First-principles data

Compound & Symmetry & Case & Functional & Remark & Result \\
\hline
Y$_6$WO$_{12}$ & R$\bar{3}$ & -3% biaxial strain parallel to (11$\bar{2}$0) & HSE & - & computed band-gap energy 4.46 eV \\
Co$_3$Ni & Pmm2 & - & r²SCAN & - & electric field gradient V$_{zz}$ at Ni 1.18 ×10²¹ V/m²; quadrupole asymmetry parameter for nickel 0.35; absolute value of the nuclear quadrupole coupling constant of nickel 4.63 MHz; highest nuclear quadrupole resonance frequency of nickel 2.36 MHz \\
CdSe$_{0.9}$Te$_{0.1}$ & P6$_3$mc & random solid solution & HSE & - & computed E$_{gap}$ with SO coupling 1.39 eV; computed E$_g$ bowing factor 0.67 eV; bowing parameter with spin-orbit coupling 0.80 eV \\
SrMoO$_4$ & Cmcm & electron transport & r2SCAN with spin–orbit coupling & - & S (900 K, doping 1e+18 cm⁻³) -705 uV/K; S (900 K, doping 1e+19 cm⁻³) -507 uV/K; S (900 K, doping 1e+20 cm⁻³) -311 uV/K; S (900 K, doping 1e+21 cm⁻³) -135 uV/K \\
Fr$_2$NaSbF$_6$ & Fm$\bar{3}$m & - & r2SCAN shifted to the HSE06 gap & - & photon energy at which the direct absorption coefficient reaches 10 μm⁻¹ 5.66 eV; 589 nm absorption coefficient due to k-conserving transitions 0.00 per μm; ideal solar cell efficiency η (thickness L = 0.5 μm, direct absorption) 0.0 % \\
V$_2$Rh$_3$Si & Cmmm & - & r²SCAN & - & electric field gradient V$_{zz}$ at Si 1.31 ×10²¹ V/m²; quadrupole asymmetry parameter for silicon 0.22 \\
P63/mmc Co(0001) on Im-3m W(100), fit 4 & - & - & r2SCAN+rVV10 & - & work of separation (WoS) 4.94 J m⁻²; shortest nearest-neighbor distance across the interface 2.49 Å; CPD 0.492 eV \\
Ba$_2$HfO$_4$ & I4/mmm & - & r²SCAN & - & absolute value of the nuclear quadrupole coupling constant of hafnium 303 MHz; highest nuclear quadrupole resonance frequency of hafnium 65.0 MHz \\
La$_2$Cr$_2$C$_2$N & C2/m & - & r²SCAN & - & magnetization M 0.00 μB/atom \\
C9H21CuIN3 & P-1 & - & r2SCAN+rVV10 shifted to the HSE06 gap & - & 589 nm refractive index for polarization 14° off the c-axis 1.69; n (λ = 589 nm, E at 21° to a) 1.70; refractive index n at 43° from [010] (λ = 589 nm) 1.78 \\
Li$_2$NbN$_2$F & P$\bar{3}$m1 & - & HSE & - & computed band-gap energy 2.21 eV \\
Ba$_2$LaUO$_6$ & R$\bar{3}$ & - & r2SCAN+U shifted to the HSE06 gap & - & photon energy at which the direct absorption coefficient reaches 1 μm⁻¹ 5.43 eV; computed absorption edge offset above E$_g$ 1.48 eV; photon energy at which the direct absorption coefficient reaches 10 μm⁻¹ 5.71 eV; 589 nm absorption coefficient due to k-conserving transitions 0.00 per μm; ideal solar cell efficiency η (thickness L = 0.5 μm, direct absorption) 0.0 % \\
Ge$_3$Sb$_2$O$_9$ & P6$_3$/m & - & r2SCAN+rVV10 & - & ab-plane hole mass 2.1 m0; hole mass parallel to the c-axis 1.1 m0 \\
Rh$_3$IrAl$_4$ & P4/mmm & - & MACE-MPA-0 (machine-learned potential) & - & K$_0$ 216 GPa \\
V$_4$CrIr$_5$ & P4/mmm & - & r²SCAN & - & electronic DOS in a window of about ±0.2 eV centered on the Fermi energy 1.013 states/eV per atom \\
AgNbS$_3$ & Cmcm & at T = 300 K & r²SCAN & - & heat-carrier mean free path (median) 10 nm; median speed of heat-carrying phonons 2.4 km/s; median τ$_{ph}$ (heat carriers) 4.1 ps \\
β-Ga2O3 & C2/m & S on O's site & HSE & S_O(+4) may not be converged; the host may rearrange around S_O(+4) & metastable ε(+4/+3) − E$_v$ 1.83 eV; metastable E$_c$ − ε(+4/+3) 2.35 eV \\
Co3Ga & Pm-3m & +2% biaxial strain in the (001) plane, other dimensions held & r²SCAN & - & electronic DOS in a window of about ±0.2 eV centered on the Fermi energy 1.100 states/eV per atom; mean Fermi velocity ⟨v$_F$⟩ 2.971 10⁵ m/s; spin polarisation near the Fermi level -66.63 %; maximum local spin moment 1.832 Bohr magnetons \\
NdGa$_3$(BO$_3$)$_4$ & R32 & vacant oxygen site (Va$_\text{O}$), 18f position, fractional coordinates 0.03, 0.22, 0.19, synthesis conditions most favouring the defect & r2SCAN with HSE06 band edges & - & defect formation energy E^f for a mid-gap Fermi level 1.88 eV \\
Ni$_4$Rh & I4/m & - & r²SCAN & - & real part of the dielectric constant at a wavelength of 633 nm -16; ε$_2$ at 633 nm 27 \\
ZnIn$_6$Sn$_2$ & C2/m & - & r²SCAN & - & NN Zn–Sn separation 2.86 Å; NN Zn–In separation 3.23 Å; NN In–Sn separation 3.25 Å; distance between nearest indium atoms 3.26 Å \\
Ba$_2$In$_2$O$_5$ & P4/mmm & - & r²SCAN & - & ion-clamped dielectric constant 4.52; ionic contribution to the dielectric constant 28.3; n 2.13; birefringence 0.138; optical reflectivity at photon energies below E$_g$ 0.130; electronic polarisability 19.1 Å³ per formula unit \\
SrCa$_2$SnO & P4/mmm & - & r²SCAN & metallic, and in good metals electrons carry most of the heat & bulk modulus divided by modulus of rigidity 1.21; speed of longitudinal sound waves 5.30 km/s; shear wave velocity 3.32 km/s; Debye sound velocity v$_D$ 3.66 km/s; Debye temperature T$_D$ 377 K; amorphous limit of the lattice thermal conductivity 0.80 W m-1 K-1 \\
a-Ge$_{0.1}$Se$_{0.76}$S$_{0.14}$ & - & - & r2SCAN with HSE06's shift & a learned potential made the glass; this method failed a lab check: Tauc gap, between like materials & computed E$_g$ (Tauc) 1.664 eV \\
Y4AuPSe2 & P2/m & - & r²SCAN & - & 4p orbital population per Se atom (occupied states) 4.6; band center ε_4p − E$_F$ of occupied Se states -4.56 eV \\
Tl$_3$RuO$_7$ & Pbam & - & r²SCAN & - & orbital-resolved DOS at E$_F$ for Tl 6s (eV⁻¹ per Tl atom) 0.006; orbital-resolved DOS at E$_F$ for Tl 6p (eV⁻¹ per Tl atom) 0.005; orbital-resolved DOS at E$_F$ for Ru 4d (eV⁻¹ per Ru atom) 0.23; orbital-resolved DOS at E$_F$ for O 2p (eV⁻¹ per O atom) 0.070 \\
TlBr$_2$F & C2/m & - & r2SCAN+rVV10 & - & 6s orbital population per Tl atom (occupied states) 1.0; Tl 6s-band center vs. VBM (occupied states) -5.49 eV; 6p orbital population per Tl atom (occupied states) 0.8; Tl 6p-band center vs. VBM (occupied states) -2.65 eV; 4p orbital population per Br atom (occupied states) 5.2; Br 4p-band center vs. VBM (occupied states) -1.27 eV \\
Ba$_4$Nb$_3$VO$_{12}$ & Im$\bar{3}$m & - & r2SCAN+U & - & average atomic basin volume of barium from Bader analysis 21.2 Å3; average atomic basin volume of niobium from Bader analysis 9.3 Å3; average atomic basin volume of vanadium from Bader analysis 9.1 Å3; average atomic basin volume of oxygen from Bader analysis 12.6 Å3 \\
BaSr$_2$CaPt & P4/mmm & - & r²SCAN & metallic, and in good metals electrons carry most of the heat & carrier thermal conductivity at 300 K according to the Wiedemann–Franz law 26 W m-1 K-1; bulk modulus divided by modulus of rigidity 1.82; speed of longitudinal sound waves 3.11 km/s; shear wave velocity 1.75 km/s; Debye sound velocity v$_D$ 1.95 km/s; Debye temperature T$_D$ 166 K; amorphous limit of the lattice thermal conductivity 0.30 W m-1 K-1 \\
a-Ge$_{0.15}$As$_{0.16}$Te$_{0.69}$ & - & - & r2SCAN+rVV10 & a learned potential made the glass & gravimetric density 5.388 g cm⁻³; elastic modulus 19.515 GPa; average CN 2.530; average bond length d$_{avg}$ 2.677 Å; ΔE$_{form}$ 0.087 eV atom⁻¹ \\
C$_{10}$H$_8$Br$_2$N$_2$Pb & C2/c & - & r2SCAN+rVV10 & - & shear modulus μ 3.1 GPa; Young's modulus E 8.5 GPa; Poisson ratio 0.38; volumetric mass density 2.86 g cm⁻³; bulk modulus (K) 10.9 GPa; universal elastic anisotropy (A$_U$) 6.9 \\
Cs$_3$Fe$_3$Os$_4$O$_{16}$ & P$\bar{4}$3m & transition: Curie & r2SCAN+U fit to orders & - & Curie temperature T$_C$ in the mean-field approximation (energy-mapping method) 1246 K; paramagnetic Curie temperature θ$_p$ by total-energy mapping of magnetic orders -1498 K; magnon bandwidth from energy mapping 179 meV; magnon stiffness by total-energy mapping analysis 2397 meV Å² \\